Calculations on a dilute Ir solute in La28IrPd11 in Cm with r²SCAN yield a dopant solution energy of -2.21 eV, a dopant solution energy at the solubility limit of -0.09 eV, an impurity relaxation volume Ω$_{rel}$ of -3.3 Å3 and an E$_{b}$ (solute–vacancy) of -0.21 eV.